Calculated properties

Calculations on Mn2Ga3Se6 (space group C2/m) with r2SCAN+rVV10 yield an average volume per atom of 24.4 Å³ per atom.